r²SCAN gives BaSr4Mg (space group No. 123) an ε_1 at 633 nm of -7.1 and an imaginary part of the relative permittivity at 633 nm of 7.3.
r²SCAN predicts that Ti2Fe2Rh2InGa (space group P-4m2) has an ε_1 at 633 nm of 5.8 and an imaginary part of the relative permittivity at 633 nm of 18.